First-principles data

With r²SCAN, we obtain for the Ba-Sr-Al-Sn compound BaSr2Al2Sn2 (space group Immm, no. 71) an elastic stiffness C44 of 24.3 GPa, an elastic stiffness C55 of 26.5 GPa and an elastic stiffness C66 of 30.7 GPa.
Calculations on the Ti-Rh-Sn compound Ti2Rh3Sn2 (space group R3m, no. 160) with r²SCAN yield an elastic stiffness C11 of 229 GPa, an elastic stiffness C12 of 174 GPa, an elastic stiffness C13 of 121 GPa, an elastic stiffness C33 of 257 GPa, an elastic stiffness C44 of 42.6 GPa and an elastic stiffness C14 of -32.3 GPa.
Calculations on the copper iron chromium oxide CuFeCr2O7 (space group P1, no. 1) with r2SCAN+U yield an elastic stiffness C24 of 23.0 GPa, an elastic stiffness C25 of -6.4 GPa, an elastic stiffness C26 of 15.3 GPa, an elastic stiffness C34 of 16.3 GPa, an elastic stiffness C35 of -7.5 GPa and an elastic stiffness C36 of 1.0 GPa.
Calculations on C16H13ClN2S (space group P-1, no. 2) with r2SCAN+rVV10 yield an elastic stiffness C24 of 3.1 GPa, an elastic stiffness C25 of -3.0 GPa, an elastic stiffness C26 of -4.4 GPa, an elastic stiffness C34 of 4.4 GPa, an elastic stiffness C35 of -5.4 GPa and an elastic stiffness C36 of -1.2 GPa.
Calculations on Ag3Ga2AlSe6 (space group I-4) with r²SCAN yield an elastic stiffness C11 of 77.2 GPa, an elastic stiffness C12 of 50.5 GPa, an elastic stiffness C13 of 50.7 GPa, an elastic stiffness C33 of 67.5 GPa, an elastic stiffness C44 of 20.4 GPa and an elastic stiffness C66 of 26.7 GPa.